monoclinic NH₄Sc(NH₃)F₄ (space group C2) by HSE06 hybrid DFT => theoretical smallest direct band-gap energy E_g,dir 7.68 eV, bandgap calculated with spin–orbit coupling (SOC) 7.68 eV
NaGaHfBr6 (space group P-31c) by HSE06 hybrid DFT => theoretical smallest direct band-gap energy E_g,dir 3.17 eV, bandgap calculated with spin–orbit coupling (SOC) 2.83 eV, theoretical lowest direct energy gap with spin–orbit effects 3.11 eV
tetragonal GdOF (space group P4/nmm) by HSE06 hybrid DFT => theoretical smallest direct band-gap energy E_g,dir 6.67 eV
Tl3SbS3 (space group R3m) by HSE06 hybrid DFT => theoretical smallest direct band-gap energy E_g,dir 1.94 eV, bandgap calculated with spin–orbit coupling (SOC) 1.59 eV [experiment: band gap 1.48 eV (direct)]
monoclinic ZnMnF₄ (space group C2/c) by r2SCAN+U => theoretical smallest direct band-gap energy E_g,dir 3.59 eV
orthorhombic SrV₂O₆ (space group Pnma) by HSE06 hybrid DFT => theoretical smallest direct band-gap energy E_g,dir 4.35 eV, bandgap calculated with spin–orbit coupling (SOC) 4.33 eV
monoclinic Sb₂F₇ (space group P2₁/m) by HSE06 hybrid DFT => theoretical smallest direct band-gap energy E_g,dir 5.40 eV, bandgap calculated with spin–orbit coupling (SOC) 5.35 eV, theoretical lowest direct energy gap with spin–orbit effects 5.39 eV
Ba7Ge(BO3)6 (space group R-3) by HSE06 hybrid DFT => theoretical smallest direct band-gap energy E_g,dir 5.84 eV, bandgap calculated with spin–orbit coupling (SOC) 5.78 eV